According to r2SCAN, Cu3ZrSe4 [Amm2] has a convex hull distance ΔE_hull of 80 meV per atom, a cohesive energy of 4.07 eV per atom, a density of states at the Fermi energy of 0.47 per eV per atom, a bare electronic specific heat coefficient γ of 8.88 mJ/(mol K²) and a mass per unit volume of 5.96 g/cm3.
At the r2SCAN level, Sc4GaGeN [Cmcm] shows a convex hull distance ΔE_hull of 59 meV per atom, a cohesive energy of 5.09 eV per atom, a density of states at the Fermi energy of 0.11 per eV per atom, a bare electronic specific heat coefficient γ of 1.82 mJ/(mol K²) and a mass per unit volume of 4.32 g/cm3.